Calculated properties

| formula | symmetry | method | result |
|---|---|---|---|
| MgCd₄S₅ | I4̄m2 | PBEsol | cell volume 486.5 Å³; number of formula units Z 2 |
| BaLaFeHfO₆ | Pc | HSE06 | cell volume (Z = 2) 264.8 Å³ |
| B3As2Sb | I-4m2 | WC | cell volume (Z = 2) 180.1 Å³; volume per atom 15.00 Å³ |
| Ga₄AlBAs₄Sb₂ | Cm | HSE06 | cell volume 551.4 Å³; number of formula units Z 2 |
| YScGa₂N₄ | P4mm | LDA | cell volume (Z = 1) 88.93 Å³ |
| FePt₃Ni₂ | P4/mmm | EAM (force field) | cell volume (Z = 1) 76.05 Å³ |
| RhAs | Pnma | r2SCAN | cell volume (8 atoms) 124.9 Å³ |
| SrMg4Sn2 | P42/mnm | r2SCAN | cell volume (14 atoms) 368.3 Å³ |
| PbZrN₂ | R3̄m | BEEF-vdW | cell volume (hexagonal axes) 182.4 Å³; number of formula units Z 3 |
| Sn₄SeS₃ | Cm | PBEsol | cell volume 470.4 Å³; number of formula units Z 2 |
| BaSr3Mg2Sb2As2 | Cm | MACE-MPA-0 (machine-learned potential) | cell volume (20 atoms) 655.1 Å³ |
| Rb₂TeCl₄Br₂ | I4/mmm | HSE06 | cell volume 601.5 Å³; number of atoms in the cell 18; volume per atom 33.42 Å³ |